DFT results

Al4Ca2Pd3Pt [P-4m2, No. 115] was studied in DFT (r2SCAN), where its Drude plasma frequency equals 4.94 eV, its Fermi-surface rms average of vF equals 6.20 ×10⁵ m/s, its electrical resistivity times electron MFP equals 13.4 ×10⁻¹⁶ Ω m², its lowest Drude plasma frequency equals 4.04 eV, its ħω_p (max) equals 5.34 eV and its electrical resistivity times electron mean free path (ρ·λ) for transport along the best axis equals 11.2 ×10⁻¹⁶ Ω m². Within DFT (r2SCAN), Mg2Pd2Sn [Immm, No. 71] is found to have a Drude plasma frequency of 5.80 eV, a Fermi-surface rms average of vF of 7.98 ×10⁵ m/s, an electrical resistivity times electron MFP of 12.7 ×10⁻¹⁶ Ω m², a lowest Drude plasma frequency of 4.45 eV, a ħω_p (max) of 7.21 eV and an electrical resistivity times electron mean free path (ρ·λ) for transport along the best axis of 9.07 ×10⁻¹⁶ Ω m². Within DFT (r2SCAN), Nb4Ru4Ir [I4/mmm] is found to have a Drude plasma frequency of 4.25 eV, a Fermi-surface rms average of vF of 4.22 ×10⁵ m/s, an electrical resistivity times electron MFP of 12.3 ×10⁻¹⁶ Ω m², a lowest Drude plasma frequency of 3.14 eV, a ħω_p (max) of 5.89 eV and an electrical resistivity times electron mean free path (ρ·λ) for transport along the best axis of 6.58 ×10⁻¹⁶ Ω m². Within DFT (r2SCAN), K2PaPd3S6 [Fmmm, No. 69] is found to have a Drude plasma frequency of 1.28 eV, a Fermi-surface rms average of vF of 1.71 ×10⁵ m/s, an electrical resistivity times electron MFP of 56.1 ×10⁻¹⁶ Ω m², a lowest Drude plasma frequency of 0.43 eV, a ħω_p (max) of 1.71 eV and an electrical resistivity times electron mean free path (ρ·λ) for transport along the best axis of 32.4 ×10⁻¹⁶ Ω m². CoYZn [Pnma, No. 62] was studied in DFT (r2SCAN), where its Drude plasma frequency equals 2.55 eV, its Fermi-surface rms average of vF equals 2.53 ×10⁵ m/s, its electrical resistivity times electron MFP equals 20.5 ×10⁻¹⁶ Ω m², its lowest Drude plasma frequency equals 2.09 eV, its ħω_p (max) equals 3.02 eV and its electrical resistivity times electron mean free path (ρ·λ) for transport along the best axis equals 14.6 ×10⁻¹⁶ Ω m². Within DFT (r2SCAN), Ba5SrAg4 [C2/m] is found to have a Drude plasma frequency of 2.07 eV, a Fermi-surface rms average of vF of 3.34 ×10⁵ m/s, an electrical resistivity times electron MFP of 42.3 ×10⁻¹⁶ Ω m², a lowest Drude plasma frequency of 1.50 eV, a ħω_p (max) of 2.46 eV and an electrical resistivity times electron mean free path (ρ·λ) for transport along the best axis of 33.5 ×10⁻¹⁶ Ω m². Cs2CuO4Pd [Amm2, No. 38] was studied in r²SCAN+U, where its Drude plasma frequency equals 0.92 eV, its Fermi-surface rms average of vF equals 0.96 ×10⁵ m/s, its electrical resistivity times electron MFP equals 69.6 ×10⁻¹⁶ Ω m², its lowest Drude plasma frequency equals 0.26 eV, its ħω_p (max) equals 1.52 eV and its electrical resistivity times electron mean free path (ρ·λ) for transport along the best axis equals 28.5 ×10⁻¹⁶ Ω m². Co9Ti2Zr [R-3m, No. 166] was studied in DFT (r2SCAN), where its Drude plasma frequency equals 2.79 eV, its Fermi-surface rms average of vF equals 1.91 ×10⁵ m/s, its electrical resistivity times electron MFP equals 14.8 ×10⁻¹⁶ Ω m², its lowest Drude plasma frequency equals 2.70 eV, its ħω_p (max) equals 2.94 eV and its electrical resistivity times electron mean free path (ρ·λ) for transport along the best axis equals 14.3 ×10⁻¹⁶ Ω m². Ag3Ca2Sc [P4/mmm, No. 123] was studied in DFT (r2SCAN), where its Drude plasma frequency equals 4.79 eV, its Fermi-surface rms average of vF equals 5.45 ×10⁵ m/s, its electrical resistivity times electron MFP equals 12.5 ×10⁻¹⁶ Ω m², its lowest Drude plasma frequency equals 3.87 eV, its ħω_p (max) equals 5.19 eV and its electrical resistivity times electron mean free path (ρ·λ) for transport along the best axis equals 11.2 ×10⁻¹⁶ Ω m². Ge2LaPtZn [I-4m2, No. 119] was studied in DFT (r2SCAN), where its Drude plasma frequency equals 4.17 eV, its Fermi-surface rms average of vF equals 7.32 ×10⁵ m/s, its electrical resistivity times electron MFP equals 21.2 ×10⁻¹⁶ Ω m², its lowest Drude plasma frequency equals 3.65 eV, its ħω_p (max) equals 4.41 eV and its electrical resistivity times electron mean free path (ρ·λ) for transport along the best axis equals 20.2 ×10⁻¹⁶ Ω m². Ir3Zn5 [Cmmm, No. 65] was studied in DFT (r2SCAN), where its Drude plasma frequency equals 4.63 eV, its Fermi-surface rms average of vF equals 5.66 ×10⁵ m/s, its electrical resistivity times electron MFP equals 13.9 ×10⁻¹⁶ Ω m², its lowest Drude plasma frequency equals 3.93 eV, its ħω_p (max) equals 5.04 eV and its electrical resistivity times electron mean free path (ρ·λ) for transport along the best axis equals 12.1 ×10⁻¹⁶ Ω m². Within DFT (r2SCAN), GaMg4Pd [C2/c, No. 15] is found to have a Drude plasma frequency of 4.90 eV, a Fermi-surface rms average of vF of 7.35 ×10⁵ m/s, an electrical resistivity times electron MFP of 16.1 ×10⁻¹⁶ Ω m², a lowest Drude plasma frequency of 4.22 eV, a ħω_p (max) of 5.27 eV and an electrical resistivity times electron mean free path (ρ·λ) for transport along the best axis of 14.4 ×10⁻¹⁶ Ω m². GeRuSm [P4/nmm, No. 129] was studied in DFT (r2SCAN), where its Drude plasma frequency equals 3.17 eV, its Fermi-surface rms average of vF equals 3.37 ×10⁵ m/s, its electrical resistivity times electron MFP equals 16.9 ×10⁻¹⁶ Ω m², its lowest Drude plasma frequency equals 3.16 eV, its ħω_p (max) equals 3.20 eV and its electrical resistivity times electron mean free path (ρ·λ) for transport along the best axis equals 16.6 ×10⁻¹⁶ Ω m². Within DFT (r2SCAN), AuLaPt [C2/m, No. 12] is found to have a Drude plasma frequency of 3.80 eV, a Fermi-surface rms average of vF of 4.88 ×10⁵ m/s, an electrical resistivity times electron MFP of 17.8 ×10⁻¹⁶ Ω m², a lowest Drude plasma frequency of 3.23 eV, a ħω_p (max) of 4.06 eV and an electrical resistivity times electron mean free path (ρ·λ) for transport along the best axis of 15.7 ×10⁻¹⁶ Ω m². Au6GaGe [P-1] was studied in DFT (r2SCAN), where its Drude plasma frequency equals 6.10 eV, its Fermi-surface rms average of vF equals 9.95 ×10⁵ m/s, its electrical resistivity times electron MFP equals 13.6 ×10⁻¹⁶ Ω m², its lowest Drude plasma frequency equals 5.94 eV, its ħω_p (max) equals 6.32 eV and its electrical resistivity times electron mean free path (ρ·λ) for transport along the best axis equals 12.5 ×10⁻¹⁶ Ω m². Au3Cu4Zn2 [P-1, No. 2] was studied in DFT (r2SCAN), where its Drude plasma frequency equals 8.02 eV, its Fermi-surface rms average of vF equals 11.3 ×10⁵ m/s, its electrical resistivity times electron MFP equals 8.88 ×10⁻¹⁶ Ω m², its lowest Drude plasma frequency equals 7.47 eV, its ħω_p (max) equals 8.46 eV and its electrical resistivity times electron mean free path (ρ·λ) for transport along the best axis equals 8.07 ×10⁻¹⁶ Ω m². Al3MnRh4 [Pmmm, No. 47] was studied in DFT (r2SCAN), where its Drude plasma frequency equals 3.72 eV, its Fermi-surface rms average of vF equals 6.03 ×10⁵ m/s, its electrical resistivity times electron MFP equals 23.7 ×10⁻¹⁶ Ω m², its lowest Drude plasma frequency equals 3.52 eV, its ħω_p (max) equals 3.88 eV and its electrical resistivity times electron mean free path (ρ·λ) for transport along the best axis equals 20.3 ×10⁻¹⁶ Ω m². Within DFT (r2SCAN), Gd2H2Sn [I4/mmm, No. 139] is found to have a Drude plasma frequency of 1.26 eV, a Fermi-surface rms average of vF of 3.62 ×10⁵ m/s, an electrical resistivity times electron MFP of 125 ×10⁻¹⁶ Ω m², a lowest Drude plasma frequency of 1.20 eV, a ħω_p (max) of 1.37 eV and an electrical resistivity times electron mean free path (ρ·λ) for transport along the best axis of 108 ×10⁻¹⁶ Ω m². Ca2AgSi3 [Fddd] was studied in DFT (r2SCAN), where its Drude plasma frequency equals 1.65 eV, its Fermi-surface rms average of vF equals 3.69 ×10⁵ m/s, its electrical resistivity times electron MFP equals 69.1 ×10⁻¹⁶ Ω m², its lowest Drude plasma frequency equals 1.27 eV, its ħω_p (max) equals 1.81 eV and its electrical resistivity times electron mean free path (ρ·λ) for transport along the best axis equals 58.2 ×10⁻¹⁶ Ω m². Within DFT (r2SCAN), FeGa2MgPd4 [P4/mmm, No. 123] is found to have a Drude plasma frequency of 4.67 eV, a Fermi-surface rms average of vF of 5.17 ×10⁵ m/s, an electrical resistivity times electron MFP of 12.8 ×10⁻¹⁶ Ω m², a lowest Drude plasma frequency of 4.17 eV, a ħω_p (max) of 4.90 eV and an electrical resistivity times electron mean free path (ρ·λ) for transport along the best axis of 11.8 ×10⁻¹⁶ Ω m². Sc6IrPt5 [Cmmm] was studied in DFT (r2SCAN), where its Drude plasma frequency equals 6.47 eV, its Fermi-surface rms average of vF equals 7.38 ×10⁵ m/s, its electrical resistivity times electron MFP equals 8.90 ×10⁻¹⁶ Ω m², its lowest Drude plasma frequency equals 6.36 eV, its ħω_p (max) equals 6.56 eV and its electrical resistivity times electron mean free path (ρ·λ) for transport along the best axis equals 8.79 ×10⁻¹⁶ Ω m². Within DFT (r2SCAN), Mn2RuRh [P4/mmm] is found to have a Drude plasma frequency of 4.40 eV, a Fermi-surface rms average of vF of 4.16 ×10⁵ m/s, an electrical resistivity times electron MFP of 12.2 ×10⁻¹⁶ Ω m², a lowest Drude plasma frequency of 4.16 eV, a ħω_p (max) of 4.85 eV and an electrical resistivity times electron mean free path (ρ·λ) for transport along the best axis of 10.2 ×10⁻¹⁶ Ω m². AsCTiV [P-3m1, No. 164] was studied in DFT (r2SCAN), where its Drude plasma frequency equals 2.82 eV, its Fermi-surface rms average of vF equals 3.88 ×10⁵ m/s, its electrical resistivity times electron MFP equals 25.1 ×10⁻¹⁶ Ω m², its lowest Drude plasma frequency equals 2.77 eV, its ħω_p (max) equals 2.93 eV and its electrical resistivity times electron mean free path (ρ·λ) for transport along the best axis equals 25.1 ×10⁻¹⁶ Ω m². Within DFT (r2SCAN), LaYPt2Si2 [P-3m1] is found to have a Drude plasma frequency of 4.79 eV, a Fermi-surface rms average of vF of 5.26 ×10⁵ m/s, an electrical resistivity times electron MFP of 12.8 ×10⁻¹⁶ Ω m², a lowest Drude plasma frequency of 3.02 eV, a ħω_p (max) of 5.47 eV and an electrical resistivity times electron mean free path (ρ·λ) for transport along the best axis of 10.6 ×10⁻¹⁶ Ω m².